{"compound": "trigonal SrZn2Ge2", "space_group": "P-3m1, trigonal", "method": "WC", "cell volume V [Å³]": 111.3, "number of formula units Z": 1, "volume per atom [Å³]": 22.26}
{"compound": "monoclinic Cs3RbAuI2Cl", "space_group": "Pm, monoclinic", "method": "SevenNet-l3i5+D3(BJ) (machine-learned potential)", "cell volume V [Å³]": 384.9, "number of atoms in the cell": 8}
{"compound": "tetragonal Ga2PN", "space_group": "P-4m2, tetragonal", "method": "GGA-PBEsol", "cell volume V (Z = 1) [Å³]": 63.34}
{"compound": "Ti16GaSi31", "space_group": "C2", "method": "r²SCAN", "cell volume V [Å³]": 1348, "number of atoms in the cell": 96}